{"compound": "cubic perovskite SrGeO3", "experiment": "SrGeO3 (triclinic, P-1): density = 4.47 g/cm³ (direct density measurement)", "method": "r2SCAN meta-GGA", "density [g/cm³]": 6.27, "cohesive energy [eV/atom]": 5.25}
{"compound": "CaSnSe2", "space_group": "P4/mmm", "method": "r2SCAN meta-GGA", "density [g/cm³]": 4.91, "energy above competing phases [meV/atom]": 25, "cohesive energy [eV/atom]": 3.96, "states at Fermi level [per eV per atom]": 0.00}
{"compound": "YScMg14", "space_group": "Amm2", "method": "r2SCAN meta-GGA", "density [g/cm³]": 2.11, "energy above competing phases [meV/atom]": 4, "cohesive energy [eV/atom]": 2.04, "states at Fermi level [per eV per atom]": 0.55}
{"compound": "Ga2SbTeSe3", "space_group": "Cm", "method": "r2SCAN meta-GGA", "density [g/cm³]": 5.276, "mean distance to the nearest neighbour [Å]": 2.519, "lattice constant a [Å]": 10.67, "lattice constant b [Å]": 6.458, "lattice constant c [Å]": 7.617, "β of the conventional cell [°]": 131.4}
{"compound": "Ca2Au3ZnSn4", "space_group": "P-4m2", "method": "r2SCAN meta-GGA", "density [g/cm³]": 8.50}
{"compound": "BaCuSi", "space_group": "P213", "method": "r2SCAN meta-GGA", "density [g/cm³]": 5.25, "energy above competing phases [meV/atom]": 22, "cohesive energy [eV/atom]": 3.88, "states at Fermi level [per eV per atom]": 0.45}
{"compound": "TiN", "experiment": "density = 5.39 g/cm³ (B1, 298 K, composition about TiN0.97), cohesive energy = 6.62 eV per atom (NaCl type)", "method": "r2SCAN meta-GGA", "density [g/cm³]": 5.42, "energy above competing phases [meV/atom]": -66, "cohesive energy [eV/atom]": 6.67, "states at Fermi level [per eV per atom]": 0.41}
{"compound": "YTa2N4", "space_group": "Pnma", "method": "r2SCAN meta-GGA", "density [g/cm³]": 10.26, "energy above competing phases [meV/atom]": 75, "cohesive energy [eV/atom]": 7.09, "states at Fermi level [per eV per atom]": 0.28}
{"compound": "a-AlZrKBOx (Al:Zr:K:B = 49:20:17:14)", "method": "r2SCAN+rVV10", "remark": "a learned potential made the glass", "density [g/cm³]": 3.17}
{"compound": "CdIn4P4Se", "space_group": "R3m", "method": "r2SCAN+rVV10", "density [g/cm³]": 4.94, "energy above competing phases [meV/atom]": 11, "cohesive energy [eV/atom]": 3.30}
{"compound": "Ba2TaSnO6", "space_group": "Fm-3m", "method": "r2SCAN meta-GGA", "density [g/cm³]": 7.436, "mean distance to the nearest neighbour [Å]": 2.212, "lattice constant a [Å]": 8.428, "mean distance from the Ta site to its 6 nearest neighbours [Å]": 1.991}
{"compound": "CsRb2LuI6", "space_group": "R3", "method": "r2SCAN meta-GGA", "density [g/cm³]": 3.855, "mean distance to the nearest neighbour [Å]": 3.205, "lattice constant a [Å]": 8.985, "lattice constant c [Å]": 22.92, "mean distance from the Lu site to its 6 nearest neighbours [Å]": 2.996}
{"compound": "amorphous Al53P26Na21 oxide", "method": "r2SCAN+rVV10", "remark": "a learned potential made the glass", "density [g/cm³]": 2.661, "Young's modulus [GPa]": 73.225, "mean coordination of the cations": 4.539, "mean bond length [Å]": 1.902, "formation energy [eV/atom]": -2.868}
{"compound": "Ti–Zr–Co amorphous alloy (59 at.% Ti, 24 at.% Zr and 17 at.% Co)", "method": "r2SCAN meta-GGA", "remark": "a learned potential made the glass", "density [g/cm³]": 5.74}
{"compound": "BaSrCa5Bi2SiO6", "space_group": "Cmcm", "method": "r2SCAN meta-GGA", "density [g/cm³]": 4.75, "energy above competing phases [meV/atom]": 25, "cohesive energy [eV/atom]": 5.14}
{"compound": "YZr2N3", "space_group": "P-3m1", "method": "r2SCAN meta-GGA", "density [g/cm³]": 6.79, "energy above competing phases [meV/atom]": 9, "cohesive energy [eV/atom]": 6.94, "states at Fermi level [per eV per atom]": 0.26}
{"compound": "Sr3PbO4", "space_group": "I4mm", "method": "r2SCAN+rVV10", "density [g/cm³]": 6.562, "mean distance to the nearest neighbour [Å]": 2.366, "lattice constant a [Å]": 6.202, "lattice constant c [Å]": 7.028, "mean distance from Pb to its 4 nearest neighbours [Å]": 2.311, "mean distance from Sr to its 4 nearest neighbours [Å]": 2.459}
{"compound": "ZrBr", "space_group": "R-3m", "method": "r2SCAN+D4", "density [g/cm³]": 5.57, "energy above competing phases [meV/atom]": -47, "states at Fermi level [per eV per atom]": 0.15}
{"compound": "Sc3ZrN", "space_group": "P63/mmc", "method": "r2SCAN meta-GGA", "density [g/cm³]": 4.18, "energy above competing phases [meV/atom]": 34, "cohesive energy [eV/atom]": 5.36, "states at Fermi level [per eV per atom]": 0.55}
{"compound": "TiAlC2", "space_group": "P4/mmm", "method": "GGA-PBEsol", "density [g/cm³]": 4.179, "mean distance to the nearest neighbour [Å]": 2.138, "lattice constant a [Å]": 3.023, "lattice constant c [Å]": 4.299, "mean distance from the Ti site to its 6 nearest neighbours [Å]": 2.142}
{"compound": "Mg11Mn7Fe2GaRhGe8O40", "space_group": "R3m", "method": "r2SCAN+U", "density [g/cm³]": 4.86, "energy above competing phases [meV/atom]": 26}
{"compound": "ZrNb7", "space_group": "R-3m", "method": "r2SCAN meta-GGA", "density [g/cm³]": 8.30, "energy above competing phases [meV/atom]": 45, "cohesive energy [eV/atom]": 6.27, "states at Fermi level [per eV per atom]": 1.56}
{"compound": "Co7TaO12", "space_group": "R3", "method": "r2SCAN+U", "density [g/cm³]": 6.72}
{"compound": "HfTaB2", "space_group": "Amm2", "method": "r2SCAN meta-GGA", "density [g/cm³]": 13.18, "energy above competing phases [meV/atom]": 10, "cohesive energy [eV/atom]": 7.51, "states at Fermi level [per eV per atom]": 0.30}
{"compound": "amorphous Ge32Se44S24", "method": "r2SCAN+rVV10", "remark": "a learned potential made the glass", "density [g/cm³]": 3.695, "Young's modulus [GPa]": 16.251, "mean coordination": 2.637, "mean bond length [Å]": 2.327, "formation energy [eV/atom]": -0.226}
{"compound": "Ag7BeCdIn23As16Se16", "space_group": "P-42m", "method": "HSEsol", "density [g/cm³]": 5.71, "energy above competing phases [meV/atom]": 21}
{"compound": "Na4Sr(CN2)3", "space_group": "Im-3m", "method": "r2SCAN meta-GGA", "density [g/cm³]": 2.45, "energy above competing phases [meV/atom]": 24, "cohesive energy [eV/atom]": 4.79}
{"compound": "AgLi2LaBi2", "space_group": "P-3m1", "method": "GGA-PBEsol", "density [g/cm³]": 8.040, "mean distance to the nearest neighbour [Å]": 2.909, "lattice constant a [Å]": 4.681, "lattice constant c [Å]": 7.386, "mean distance from the Ag site to its 14 nearest neighbours [Å]": 3.165}
{"compound": "a-Ge–Sb–Se (17 at.% Ge, 34 at.% Sb and 49 at.% Se)", "method": "r2SCAN+rVV10", "remark": "a learned potential made the glass", "density [g/cm³]": 5.18}
{"compound": "a-Ge–As–Sb–Se (15 at.% Ge, 5 at.% As, 7 at.% Sb and 73 at.% Se)", "method": "r2SCAN+rVV10", "remark": "a learned potential made the glass", "density [g/cm³]": 4.429, "Young's modulus [GPa]": 14.497, "mean coordination": 2.447, "mean bond length [Å]": 2.430, "formation energy [eV/atom]": -0.109}
{"compound": "OsSi", "space_group": "Pm-3m", "experiment": "density = 13.98 g/cm³ (CsCl type)", "method": "r2SCAN meta-GGA", "density [g/cm³]": 14.33, "energy above competing phases [meV/atom]": 27, "cohesive energy [eV/atom]": 6.74, "states at Fermi level [per eV per atom]": 0.131}
{"compound": "NiAu4Cu", "space_group": "P4/mmm", "method": "r2SCAN meta-GGA", "density [g/cm³]": 16.42, "mean distance to the nearest neighbour [Å]": 2.652, "lattice constant a [Å]": 2.902, "lattice constant c [Å]": 10.93, "mean distance from the Cu site to its 12 nearest neighbours [Å]": 2.748}